{"formula": "trigonal SrPt₂ZnSi₂", "sg": "P3̄m1", "xc": "r²SCAN", "unit cell volume (6 atoms) [Å³]": 111.8, "volume per atom [Å³]": 18.63}